{"formula": "ScPd2Pb", "sg": "Fm-3m", "case": "(111) surface, ending in Sc over Pd", "xc": "r2SCAN", "work function [eV]": 3.1}
{"formula": "Pb2ZrTiO6", "sg": "Cm", "case": "-4.5% biaxial strain in the (010) plane", "xc": "optB88-vdW", "mean atomic volume [Å3/atom]": 13}
{"formula": "CdSnSe2", "sg": "P63mc", "xc": "vdW-DF2", "mean atomic volume [Å3/atom]": 36}
{"formula": "U2CoS5", "sg": "C2/c", "xc": "r2SCAN", "phonon contribution to the Helmholtz free energy (T = 50 K) [meV per atom]": 34, "phonon contribution to the Helmholtz free energy (T = 100 K) [meV per atom]": 30, "phonon contribution to the Helmholtz free energy (T = 200 K) [meV per atom]": 11, "phonon contribution to the Helmholtz free energy (T = 298 K) [meV per atom]": -18, "phonon contribution to the Helmholtz free energy (T = 600 K) [meV per atom]": -149, "phonon contribution to the Helmholtz free energy (T = 1000 K) [meV per atom]": -382}